Simulation summary

N3 Nb1 Ti1 Zr1 [Imm2] | SevenNet-0 (machine-learned potential) | unit-cell volume 132.6 Å³ | number of formula units Z 2 | volume per atom 11.05 Å³
W2SiGe3 [Amm2] | WC | unit-cell volume (12 atoms) 175.7 Å³
Al1 Ta3 [Cmcm] | r2SCAN+SOC | unit-cell volume (Z = 4) 277.1 Å³ | volume per atom 17.32 Å³
Ga1 Li1 S1 Se1 [P3m1] | PBE+D3(BJ) | unit-cell volume (Z = 2) 161.3 Å³ | volume per atom 20.16 Å³
Cu1 Se4 V2 [Fd-3m] | SevenNet-l3i5 (machine-learned potential) (remark: not the ground state) | unit-cell volume (Z = 8) 1122 Å³
Ba1 N2 O8 V1 [C2/m] | PBE+U | unit-cell volume (Z = 2) 292.6 Å³ | volume per atom 12.19 Å³
GeSi3H2Br2 [Pm] | r2SCAN+rVV10 | unit-cell volume (8 atoms) 175.4 Å³
Al2Se5 [I4/m] | PBEsol+D3(BJ)-ATM | unit-cell volume 310.8 Å³ | number of atoms in the cell 14
URu2Si2 [I4/mmm] | HSE | unit-cell volume 164.4 Å³ | number of atoms in the cell 10
Ce1 Ru2 Si2 [I4/mmm] | GGA-PBEsol | unit-cell volume (10 atoms) 165.6 Å³ | volume per atom 16.56 Å³
Fe1 Ge1 Rh1 Ti1 [F-43m] | GGA-PBEsol | unit-cell volume (16 atoms) 207.7 Å³
Be1 Se3 Zn2 [I-4m2] | r2SCAN+rVV10 | unit-cell volume 246.8 Å³ | number of atoms in the cell 12
Ba1 Sb2 Zn2 [Pnma] | r2SCAN+rVV10 | unit-cell volume (Z = 4) 547.6 Å³
Ge2 Ni1 Pd2 Ru1 [P-6m2] | MACE-MPA-0 (machine-learned potential) | unit-cell volume 84.62 Å³ | number of atoms in the cell 6
C14 Laves phase TaV2 | r²SCAN | unit-cell volume 178.9 Å³ | number of atoms in the cell 12
S2 Te4 Ti3 [P3m1] | rev-vdW-DF2 | unit-cell volume (9 atoms) 217.8 Å³
Al4 Ge2 La2 Rh1 [I4/mmm] | GGA-PBEsol | unit-cell volume 367.0 Å³ | number of atoms in the cell 18
Al1 Sb1 Te3 [P2_1/m] | r²SCAN | unit-cell volume 370.8 Å³ | number of atoms in the cell 10 | volume per atom 37.08 Å³
Ga1 Mg6 Si2 [Immm] | r²SCAN | unit-cell volume (Z = 4) 712.1 Å³
Mn1 Si1 Sr1 [P4/nmm] | r²SCAN | unit-cell volume (Z = 2) 140.8 Å³
Al1 Ga3 Li2 Sc4 [Amm2] | r2SCAN+rVV10 | unit-cell volume 386.3 Å³ | number of formula units Z 2
Ge1 S1 Sb1 [C2/m] | r2SCAN+rVV10 | unit-cell volume 311.3 Å³ | number of formula units Z 4
TiNiSi2 [Cmcm] | r2SCAN+rVV10 | unit-cell volume (16 atoms) 215.2 Å³ | volume per atom 13.45 Å³
Ba2 N2 Zn1 [I4/mmm] | TPSS | unit-cell volume 225.5 Å³ | number of formula units Z 2 | volume per atom 22.55 Å³